Calculated properties

rhombohedral InSnTe (space group R-3m, no. 166) by vdW-DF2 → unit cell volume (hexagonal axes, Z = 6) 745.7 Å³, volume per atom 41.43 Å³
α-Sn (space group Fd-3m) by HSE06 → unit cell volume (8 atoms) 281.8 Å³
orthorhombic VTaNbC3 (space group Imm2, no. 44) by r²SCAN → unit cell volume 126.3 Å³, number of atoms in the cell 12
Mg2HfGeSe6 (space group R3) by PET-OMAD-S (machine-learned potential) → unit cell volume (hexagonal axes) 689.5 Å³, number of atoms in the cell 30
cubic ThO2 (space group Fm-3m, no. 225) by PET-OMat (a learned potential that was trained on PBE), at its own relaxed structure and not DFT's → unit cell volume 177.4 Å³, number of atoms in the cell 12
orthorhombic Sc6Fe2Pb (space group Immm, no. 71) by PBEsol → unit cell volume (36 atoms) 719.3 Å³
AcOs2Si2 (space group I4/mmm) by r²SCAN → unit cell volume 190.3 Å³, number of formula units Z 2, volume per atom 19.03 Å³
wurtzite InP (space group P6_3mc, no. 186) by GFN1-xTB (tight binding) → unit cell volume (Z = 2) 106.8 Å³, volume per atom 26.71 Å³
orthorhombic Mg2Ag3Ga3 (space group Pmmm, no. 47) by r²SCAN → unit cell volume (8 atoms) 139.0 Å³
Co2PdPtNi5 (space group Cm) by HSE12 (remark: doubtful: the cell isn't fully relaxed) → unit cell volume 233.9 Å³, number of atoms in the cell 18
Ca2ScRuO6 (space group C2/m) by SevenNet-0 (machine-learned potential) → unit cell volume (Z = 2) 246.5 Å³
trigonal CsSm2AsS2 (space group P-3m1, no. 164) by r2SCAN+rVV10 → unit cell volume (Z = 1) 172.8 Å³
orthorhombic CSe2 (space group Pnma, no. 62) by r2SCAN+D3(BJ) → unit cell volume (12 atoms) 350.7 Å³
C15 HfV2 (space group Fd-3m, no. 227) by PBEsol → unit cell volume (Z = 8) 376.1 Å³
monoclinic Ru2Cl3Br3 (space group Pm, no. 6) by PBE+D3(BJ) → unit cell volume 391.8 Å³, number of atoms in the cell 16
tetragonal K2La2Zr3SnO12 (space group I4mm, no. 107) by SevenNet-0 (machine-learned potential) → unit cell volume 576.0 Å³, number of formula units Z 2, volume per atom 14.40 Å³